Calculated properties

According to DFT (r2SCAN), Sr6In5Ga (space group Cmmm) (remark: metallic, and in good metals electrons carry most of the heat) has a bulk over shear modulus of 1.57, a longitudinal sound speed of 3.41 km/s, a transverse sound speed of 2.00 km/s, a mean sound speed of 2.22 km/s, a Debye temperature of 207 K and a minimum lattice thermal conductivity of 0.40 W/(m K). At the DFT (r2SCAN) level, W5RuIr4 (space group P4/mmm) (remark: metallic, and in good metals electrons carry most of the heat) shows a bulk over shear modulus of 1.83, a longitudinal sound speed of 5.53 km/s, a transverse sound speed of 3.11 km/s, a mean sound speed of 3.46 km/s, a Debye temperature of 419 K and a minimum lattice thermal conductivity of 1.1 W/(m K).